Formula & Symmetry & Method & Result \\
\hline
ScCuAg & I4mm & SCAN & unit cell volume 99.21 Å³; number of formula units Z 2 \\
ScTiRu6B & F-43m & SOGGA & volume of the unit cell (36 atoms) 484.1 Å³; volume per atom 13.45 Å³ \\
Rb2PdAs2 & Cmcm & r2SCAN+rVV10 & cell volume 599.4 Å³; number of formula units Z 4 \\
alpha-germanium(II) selenide & - & optB86b-vdW & cell volume V (8 atoms) 186.0 Å³ \\
LuTiGa & P4/nmm & r2SCAN+SOC & cell volume V (Z = 2) 122.0 Å³ \\
NiGaSn & F-43m & DFT-PBEsol & unit cell volume 204.9 Å³; number of formula units Z 4 \\
Sr2ScO3 & Immm & r2SCANh & unit cell volume (Z = 2) 191.5 Å³ \\
Ca2LaYGa4SiGe3 & Cm & MACE-MPA-0 (machine-learned potential) & unit cell volume (Z = 2) 543.5 Å³; volume per atom 22.64 Å³ \\
Ta6S & C2/c & DFT-r2SCAN & unit cell volume 980.6 Å³; number of atoms in the cell 56 \\
orthorhombic nickel monogermanide & Pnma & DFT-PBE & conventional cell volume 109.9 Å³; number of atoms in the cell 8 \\
MgSb8 & R-3 & r2SCAN+rVV10 & unit cell volume (hexagonal axes) 771.7 Å³; number of formula units Z 3 \\
NbTaMo4 & Cmmm & DFT-HSE06 & unit-cell volume 193.7 Å³; number of formula units Z 2 \\
CsNaCdSe2 & I-4m2 & DFT-r2SCAN & unit cell volume (Z = 2) 309.7 Å³ \\
MgCo4Zn8 & I4/mmm & DFT-r2SCAN & unit cell volume (26 atoms) 354.6 Å³; volume per atom 13.64 Å³ \\
Al4P2AsSb & Pmm2 & GFN1-xTB (tight binding) & cell volume V 177.6 Å³; number of formula units Z 1 \\
AuAlSeS & Pma2 & rVV10 & cell volume 195.8 Å³; number of formula units Z 2 \\